DFT results

- tetragonal Mg3HfZn4 (I4/mmm, no. 139): r2SCAN meta-GGA unit-cell volume (16 atoms) 276.8 Å³, volume per atom 17.30 Å³
- Sn3SSe2 (P-3m1): MACE-MPA-0 (machine-learned potential) unit cell volume 160.9 Å³, number of atoms in the cell 6
- hexagonal AuCu3 (P-6m2, no. 187): MACE-MPA-0 (machine-learned potential) unit cell volume 55.85 Å³, number of atoms in the cell 4, volume per atom 13.96 Å³
- NaCl-type TmAs: HSE06+D3 cell volume 178.4 Å³, number of formula units Z 4
- B2 PdAl (Pm-3m, no. 221): DFT (PBEsol) volume of the conventional unit cell (2 atoms) 28.16 Å³
- Li2IrI3Br3 (P1): r²SCAN+D3(BJ) conventional cell volume (Z = 1) 251.7 Å³, volume per atom 27.96 Å³
- NbIr3Zn2 (P-3m1): r2SCAN meta-GGA unit cell volume (Z = 4) 352.1 Å³
- tetragonal Ir2PdSi2 (P4/mbm, no. 127): SevenNet-0 (machine-learned potential) conventional cell volume (Z = 2) 140.7 Å³
- orthorhombic LiFeRhO4 (Imma, no. 74): PBE+U unit cell volume 308.0 Å³, number of atoms in the cell 28
- trigonal CoNiAl3 (P3m1, no. 156): EAM (force field) unit cell volume 78.01 Å³, number of formula units Z 1
- Mo2CrRhN (P4/mmm): MACE-MPA-0 (machine-learned potential) volume of the conventional unit cell (5 atoms) 64.37 Å³, volume per atom 12.87 Å³
- tetragonal HfSiS (P4/nmm, no. 129): DFT (PBEsol) unit cell volume 96.92 Å³, number of atoms in the cell 6